Task: estimate the HSE06 with spin-orbit coupling result for Ag2HgSnTe3S (Cm, #8).
Answer: HSE06+SOC band gap indirectness (E_dir − Eg) 0.02 eV